DFT results

At the r2SCAN level, trirutile lithium hexafluorotitanate shows a volume of the unit cell of 187.9 Å³ and a number of atoms in the cell of 18.

According to PET-OMat-S (machine-learned potential), hafnium ruthenium vanadium oxide (HfRu2VO8) in P-4m2, #115 has a conventional cell volume (12 atoms) of 150.9 Å³.

According to PET-OMAD-S (machine-learned potential), CsLiSe in P-6m2 has a unit-cell volume (3 atoms) of 89.04 Å³.

At the r2SCAN+U level, lithium calcium vanadium oxide (LiCaVO4) in Cmcm, #63 shows a cell volume V of 356.7 Å³ and a number of formula units Z of 4.

According to SevenNet-l3i5 (machine-learned potential), AlBSb2 in P3m1 has a unit cell volume (Z = 1) of 96.69 Å³ and a volume per atom of 24.17 Å³.

At the MACE-MPA-0 (machine-learned potential) level, Ru4CSi3 in R3, #146 shows a volume of the conventional unit cell (hexagonal axes) of 304.8 Å³, a number of formula units Z of 3 and a volume per atom of 12.70 Å³.

At the PET-MAD-S 1.6 (machine-learned potential) level, Bi2Ir2O7 in Fd-3m shows a conventional cell volume (Z = 8) of 1111 Å³ and a volume per atom of 12.62 Å³.

At the MACE-MPA-0 (machine-learned potential) level, MoO3 in Pm-3m shows a conventional cell volume (4 atoms) of 57.03 Å³ and a volume per atom of 14.26 Å³.

According to SevenNet-0 (machine-learned potential), cubic Laves phase Zn2Mg has a volume of the conventional unit cell (Z = 8) of 404.7 Å³.

At the PET-OMAD-S (machine-learned potential) level, titanium gallium nitride (Ti6Ga2N) in P4/mmm, #123 shows a unit cell volume of 130.0 Å³ and a number of formula units Z of 1.

According to PBEsol, lanthanum gold telluride (LaAuTe2) in C2/m, #12 has a conventional cell volume (8 atoms) of 256.5 Å³.

At the r2SCAN level, SrBa2SeO6 in Fm-3m, #225 shows a unit cell volume (Z = 4) of 588.4 Å³ and a volume per atom of 14.71 Å³.

At the r2SCAN+rVV10 level, MgCs2I2Br2 in I4/mmm, #139 shows a volume of the unit cell of 548.7 Å³ and a number of formula units Z of 2.

At the r2SCAN+rVV10 level, C8H5NO8U in C2/c, #15 shows a volume of the conventional unit cell (92 atoms) of 1018 Å³.

According to SCAN+rVV10, Ga2CaSe2Te2 in Cccm, #66 has a cell volume V (28 atoms) of 790.1 Å³ and a volume per atom of 28.22 Å³.

At the MACE-MPA-0 (machine-learned potential) level, In2Ga3N5 in R3m shows a cell volume (hexagonal axes) of 401.8 Å³ and a number of atoms in the cell of 30.